DFT results

| Crystal | Symmetry | Method | Remark | Result |
|---|---|---|---|---|
| CeTeI | Pmmn, orthorhombic | r²SCAN+rVV10 | - | energy above hull 54 meV/atom; cohesive energy 4.42 eV/atom; density 5.19 g/cm³; formation energy with spin-orbit coupling -1.639 eV/atom |
| Cs2YbCl4 | I4/mmm, tetragonal | r²SCAN+rVV10 | - | energy above hull 6 meV/atom; cohesive energy 3.82 eV/atom; density 3.97 g/cm³; formation energy with spin-orbit coupling -2.515 eV/atom |
| Rb2TcBr2Cl4 | I4/mmm, tetragonal | r²SCAN+rVV10 | - | energy above hull 4 meV/atom; cohesive energy 3.44 eV/atom; density 3.72 g/cm³ |
| RbHg2Br4 | P1, triclinic | r²SCAN+rVV10 | - | energy above hull 65 meV/atom; cohesive energy 2.08 eV/atom; density 5.53 g/cm³; formation energy with spin-orbit coupling -0.898 eV/atom |
| NiVO4 | Cmcm, orthorhombic | r²SCAN+U | - | energy above hull 132 meV/atom; density 4.30 g/cm³ |
| C18H26N2Se2Sn | C2 | r²SCAN+rVV10 | - | energy above hull 155 meV/atom; cohesive energy 4.51 eV/atom; density 1.88 g/cm³; formation energy with spin-orbit coupling -0.063 eV/atom |
| CuMg30ZnO32 | Pmmm, orthorhombic | r²SCAN+U | - | energy above hull 9 meV/atom; density 3.82 g/cm³ |
| PbSiSe3 | C2/m | r²SCAN+rVV10 | - | energy above hull 28 meV/atom; cohesive energy 3.76 eV/atom; density 5.68 g/cm³; formation energy with spin-orbit coupling -0.512 eV/atom |
| SrPb2USe6 | R3, rhombohedral | r²SCAN+rVV10 | - | energy above hull 131 meV/atom; cohesive energy 4.14 eV/atom; density 6.43 g/cm³; formation energy with spin-orbit coupling -1.076 eV/atom |
| RbIn4Br5 | I4/m, tetragonal | r²SCAN+rVV10 | - | energy above hull 70 meV/atom; cohesive energy 2.81 eV/atom; density 4.34 g/cm³ |
| NaHf2VF11 | C2/m, monoclinic | r²SCAN+U | - | energy above hull 0.0 meV/atom; density 4.94 g/cm³; formation energy with spin-orbit coupling -3.761 eV/atom |
| Cm(OH)2F | P2_1/m, monoclinic | r²SCAN | - | energy above hull 0.0 meV/atom; cohesive energy 5.02 eV/atom; density 7.84 g/cm³; net moment 0.00 μB per formula unit; formation energy with spin-orbit coupling -2.498 eV/atom |
| NaNb3O8 | Pmmn | r²SCAN | - | energy above hull 23 meV/atom; cohesive energy 6.42 eV/atom; density 4.18 g/cm³ |
| K2Ce2PuS6 | C2/m, monoclinic | r²SCAN+rVV10 | One compound that might be among its lowest competing phases, CePu2S5 (structure by analogy, space group Pna2_1, with 32 atoms in its primitive cell), went uncalculated, so the energy above the hull may be too low | energy above hull 32 meV/atom |
| Na2AgAcCl6 | R3 | r²SCAN+rVV10 | - | energy above hull 94 meV/atom; cohesive energy 3.80 eV/atom; density 3.67 g/cm³; formation energy with spin-orbit coupling -2.082 eV/atom |
| NaLaFeWO6 | P21 | r²SCAN+U | - | energy above hull 0.0 meV/atom; density 6.71 g/cm³ |